Calculated properties

Calculations on an yttrium hexaboride(100) slab in Pm-3m (outermost layer half a layer of Y, subsurface B) with r²SCAN yield a surface relaxation Δz of the outer Y atoms (relative to the slab center, outward positive) of -0.39 angstrom.
With r²SCAN, we obtain for SrAg2In4 in Pnma a density of states at the Fermi energy of 0.31 per eV per atom.
With r²SCAN, we obtain for HfVGa in Imma an unscreened plasma frequency of 2.32 eV, an rms Fermi velocity ⟨v_F²⟩^(1/2) of 2.49 ×10⁵ m/s, a product of resistivity and mean free path of 25.1 ×10⁻¹⁶ Ω m², a smallest intraband plasma frequency of 1.65 eV, a ħω_p (max) of 2.91 eV and a resistivity scaling figure of merit ρλ for the best axis of 16.8 ×10⁻¹⁶ Ω m².
With r2SCAN with HSE06 band edges, we obtain for interstitial O in orthorhombic SrSnO3 in Pnma (remark: further charges may be stable) an emission bandwidth at 300 K for electron capture by a center of charge +1 of 0.70 eV.
Calculations on BaSrAuZn in Amm2 with r²SCAN yield an interband imaginary permittivity ε″ at 3 eV of 4.1 and an interband imaginary permittivity ε″ at 5 eV of 4.2.
With r²SCAN, we obtain for Ca5PtAg2 in Pbam a ⟨V_Bader⟩(Ca) of 16.9 Å3, a ⟨V_Bader⟩(Pt) of 49.6 Å3 and a ⟨V_Bader⟩(Ag) of 47.8 Å3.
With r²SCAN, we obtain for Nd2Ni2Cd in P4/mbm an unscreened plasma frequency of 3.43 eV, an rms Fermi velocity ⟨v_F²⟩^(1/2) of 3.93 ×10⁵ m/s, a product of resistivity and mean free path of 17.5 ×10⁻¹⁶ Ω m², a smallest intraband plasma frequency of 3.25 eV, a ħω_p (max) of 3.75 eV and a resistivity scaling figure of merit ρλ for the best axis of 13.8 ×10⁻¹⁶ Ω m².
With r²SCAN, we obtain for Ca3Mg2Cu4 in C2/m (remark: metallic, and in good metals electrons carry most of the heat) a B/G ratio of 2.66, a vl of 4.36 km/s, a transverse elastic wave velocity vt of 2.18 km/s, an average sound velocity of 2.45 km/s, a Debye temperature (ΘD) of 260 K and a κph,min of 0.62 W/(m K).
With M11, we obtain for Pb2MgSSe2 in Imm2 (-0.75% uniaxial strain along [100]) a calculated minimum direct band gap of 5.906 eV.
Calculations on Cu2F3 in P-1 with r2SCAN+U yield a ΔE_hull of 111 meV/atom and a theoretical density of 4.87 g/cm^3.
With r2SCAN+rVV10, we obtain for the random-alloy phase of HgS0.371Te0.629 in F-43m a ⟨dNN(Hg–Te)⟩ of 2.81 angstrom and a ⟨dNN(Hg–S)⟩ of 2.59 angstrom.
Calculations on SrGe2O5 in Cmce with r²SCAN yield an electronic part of the relative permittivity (εel) of 3.62, an ε0 − ε∞ of 12.1, a n of 1.90, a birefringence δ of 0.076, an electronic zero-frequency reflectivity R(0) of 0.097 and a high-frequency polarizability α∞ of 10.2 Å³ per formula unit.
With HSE, we obtain for Fe3Co2Ir4 in C2/m a calculated band-gap energy of 0.00 eV.
Calculations on hole carriers in RbAu(SeO4)2 in C2/m with HSE06+SOC (remark: The holes are so heavy that they may hop rather than move in bands, which the calculation assumes) yield a thermopower at 300 K for a doping level of 1e+18 cm⁻³ of 762 μV K⁻¹, a thermopower at 300 K for a doping level of 1e+19 cm⁻³ of 564 μV K⁻¹, a thermopower at 300 K for a doping level of 1e+20 cm⁻³ of 365 μV K⁻¹ and a thermopower at 300 K for a doping level of 1e+21 cm⁻³ of 164 μV K⁻¹.
Calculations on SrMgSi in Pnma (at 300 K) with r²SCAN yield an ω at 50% κph accumulation (100 nm grains) of 65 1/cm and an ω at 90% κph accumulation (100 nm grains) of 196 1/cm.
Calculations on Cs6H2Br3F in C2/m with r2SCAN+rVV10 yield a ΔE_hull of 48 meV/atom, a crystal binding energy relative to isolated atoms of 2.79 eV atom⁻¹ and a theoretical density of 3.93 g/cm^3.
With r2SCAN+rVV10 shifted to the HSE06 gap, we obtain for Hg3In4Cl4 in Amm2 a calculated blueshift of the absorption onset from the bandgap of 0.32 eV, a direct optical absorption onset E_onset at 10 μm⁻¹ of 1.75 eV, an optical absorption coefficient for vertical transitions at a wavelength of 589 nm of 22 per μm and a limiting efficiency of a 0.5-micrometre-thick solar cell based on the direct absorption spectrum of 22.3 %.
Calculations on CoPd8Zn2 in C2/m with r²SCAN yield an average Bader charge of Co of 0.58 e, an average Bader charge of Pd of -0.21 e and an average Bader charge of Zn of 0.54 e.
Calculations on a gallium arsenide/In0.3125Al0.5625Ga0.125P heterostructure, coherently strained to (110)-oriented GaAs with HSE06+SOC yield a ΔEc (second layer relative to the first layer) of 0.116 eV, a ΔEv (first layer relative to the second layer) of 0.750 eV, a calculated Eg(first layer) of 1.30 eV and a calculated Eg(second layer) of 2.17 eV.
With r2SCAN+rVV10, we obtain for Sr2LaInTe4 in P2/m an electron density-of-states effective mass of 0.71 m₀, a conduction-band effective DOS at 300 K of 1.5e+19 per cm³, an energy difference between the first and second conduction bands of 1.12 eV, a mh* of 0.50 m₀, a density-of-states mass md* for holes of 0.55 m₀ and an effective density of states at the valence band edge at 300 K of 1e+19 per cm³.
With r²SCAN, we obtain for the Sb-on-P substitutional defect at the interface of In0.5Al0.5P on (001)-oriented In0.5Ga0.5P (1.55×10¹⁴ per cm²) a segregation energy E_seg from the In0.5Ga0.5P interior of 0.00 eV, a segregation energy E_seg from the In0.5Al0.5P interior of -0.19 eV, a site-energy difference ΔE (In0.5Al0.5P interior − In0.5Ga0.5P interior) of 0.19 eV and a change in the band discontinuities ΔEv and ΔEc (In0.5Al0.5P minus In0.5Ga0.5P) of 0.00 eV.
Calculations on BaLa2TeO7 in P2_1/c with r²SCAN yield a ΔE_hull of 0.0 meV/atom, a crystal binding energy relative to isolated atoms of 5.77 eV atom⁻¹, a theoretical density of 6.67 g/cm^3 and a ΔHf (incl. SOC) of -2.851 eV atom⁻¹.
Calculations on Au3ZnAl2 in P4/mmm with GGA-PBEsol yield a lowest zone-center optical phonon frequency (negative if imaginary) of 32.21 1/cm.
Calculations on interstitial Na in α-Si3N4 in P31c (in the growth that favours it most) with r2SCAN with HSE06 band edges (remark: further charges may be stable) yield an energy of formation for net charge +1 with the electron chemical potential at the VBM of -2.80 eV.
With r2SCAN+rVV10, we obtain for 12R-PbI2 in R-3m a B/G ratio of 2.09, a vl of 1.97 km/s, a transverse elastic wave velocity vt of 1.06 km/s, an average sound velocity of 1.19 km/s, a Debye temperature (ΘD) of 101 K and a κph,min of 0.19 W/(m K). In the lab, PbI2 (CdI2 type, P-3m1) shows a longitudinal speed of sound of 1.975 km/s (298 K, Hill average of single-crystal elastic constants, Brillouin scattering), a transverse speed of sound of 1.03 km/s (298 K, Hill average from single-crystal constants, Brillouin scattering) and a Debye temperature of 99.4 K (298 K, from elastic constants, Hill average from single-crystal constants, Brillouin scattering).
With HSE, we obtain for Mg2TaN3 in Cmc2_1 a calculated direct gap Eg^dir of 4.33 eV, a bandgap calculated with spin–orbit coupling (SOC) of 4.14 eV and a calculated direct gap Eg,dir with spin-orbit coupling included of 4.30 eV.
With r2SCAN+SOC, we obtain for MgAl2Si2 in P-3m1 (remark: The undoped crystal's own electrons and holes change the coefficient by 10 μV/K or more up to 10²¹ per cm³ at 300 K, up to 10²¹ at 600 K and up to 10²¹ at 900 K, and the second set's often at heavier doping and lower temperature too. Those values, of which some even have their sign reversed, hang on the overlap, and on giving electrons and holes the same relaxation time. r2SCAN can close a real gap. HSE06 gives these bands no gap) a thermopower S (undoped, a direction, 300 K) of -27 μV K⁻¹, a thermopower S (undoped, a direction, 600 K) of -47 μV K⁻¹, a thermopower S (undoped, a direction, 900 K) of -61 μV K⁻¹, a Seebeck tensor component Scc at 300 K without doping of 3 μV K⁻¹, a Seebeck tensor component Scc at 600 K without doping of 6 μV K⁻¹ and a Seebeck tensor component Scc at 900 K without doping of 5 μV K⁻¹.
Calculations on 15R-silicon carbide in R3m (at 5 GPa) with GGA-PBEsol (remark: without LO-TO splitting) yield a highest optical phonon frequency at Γ of 945 1/cm. Measurements on SiC (15R, R3m) at ambient pressure find a highest zone-centre phonon of 965 cm⁻¹ (Raman).
With WC, we obtain for TiMoNbIr in F-43m a DOS within ~0.2 eV of EF of 0.655 states/eV per atom and an average Fermi velocity of 2.986 10⁵ m/s.
Calculations on As substituting for Te (site 1 of 3) in WMoSTe3 in Cm (1 in 12) with r²SCAN (remark: doubtful: it includes the strain energy of another functional's geometry) yield a substitutional energy of 0.79 eV.
Calculations on C11b Ti2Pd (-0.75% biaxial strain in the (110) plane) with r²SCAN yield a (110) out-of-plane strain of 0.703 %.
Calculations on PtCu in Pmma with r2SCAN+rVV10 yield a volume per atom of 13.3 Å³ per atom.